compound	space group	case	functional	remark	Sommerfeld coefficient [mJ/(mol K²)]	lab value
MgIrCoAl	F-43m	(110) surface, 8.4 Å film	PBEsol+DMFT	-	29.176	-
YV<sub>2</sub>Ga<sub>2</sub>	I4/mmm, #139	P = 5 GPa	PBEsol+DMFT	-	16.075	-
(0001)-oriented CoCu surface	R-3m, #166	film 16.4 angstroms in thickness	PBEsol+DMFT	-	18.044	-
TaNbS4	R3m	1 + 1 superlattice	PBEsol+DMFT	-	8.688	-
Co<sub>2</sub>B	I4/mcm, #140	-	PBEsol+DMFT	-	32.46	Sommerfeld coefficient 13.401 mJ/(mol K²)
Ti<sub>2</sub>Sn	P6<sub>3</sub>/mmc, #194	-	PBEsol+DMFT	-	1.656	-
ordered RhIn<sub>0.25</sub>Al<sub>0.75</sub>	P4/mmm, #123	-3% (001) biaxial strain	PBEsol+DMFT	-	1.260	-
(11-20)-oriented TaNb<sub>2</sub>VN<sub>4</sub> surface	P-6m2, #187	film 5.8 angstroms in thickness	PBEsol+DMFT	-	19.352	-
Zr2Ta3Cr	R-3m	-1.2% uniaxial strain along [1-100]	PBEsol+DMFT	-	27.504	-
Y<sub>2</sub>CoAg	P4/mmm, #123	-	PBEsol+DMFT	-	17.076	-
(10-10)-oriented CoAl<sub>3</sub> surface	P-3m1, #164	film 14.6 angstroms in thickness	PBEsol+DMFT	-	8.296	-
Co<sub>6</sub>GaAl<sub>5</sub>	Cmmm, #65	-	PBEsol+DMFT	-	14.56	-
LaYNiCu	Amm2, #38	-	PBEsol+DMFT	-	7.588	-
ordered FeCu<sub>2</sub>Se<sub>0.5</sub>S<sub>1.5</sub>	Cm, #8	-	PBEsol+DMFT	-	9.840	-
ordered Hf<sub>0.5</sub>Ti<sub>1.5</sub>CN	R-3m, #166	-	PBEsol+DMFT	-	3.332	-
Nb<sub>2</sub>CdCl<sub>6</sub>	C2/m, #12	-	PBEsol+DMFT	-	6.021	-
Fe<sub>4</sub>CoPdMn<sub>2</sub>	I4/mmm, #139	-	PBEsol+DMFT	-	81.52	-
NbMo<sub>3</sub>	Immm, #71	-	PBEsol+DMFT	-	5.052	-
ScNb<sub>3</sub>C<sub>2</sub>P<sub>2</sub>	P3m1, #156	+0.5% [1-100] uniaxial strain	PBEsol+DMFT	-	4.744	-
Ir<sub>2</sub>PtRhAl<sub>2</sub>	P4mm, #99	-	PBEsol+DMFT	-	13.464	-
CoGe<sub>2</sub>	Pnnm, #58	-	PBEsol+DMFT	-	4.842	-
ordered Fe<sub>2</sub>As<sub>0.5</sub>P<sub>0.5</sub>	Imma, #74	-	PBEsol+DMFT	not the ground state	65.52	-
Co10SiGe	C2/m	-	PBEsol+DMFT	-	126.5	-
ZrMo<sub>2</sub>C<sub>2</sub>	Immm, #71	-	PBEsol+DMFT	-	7.125	-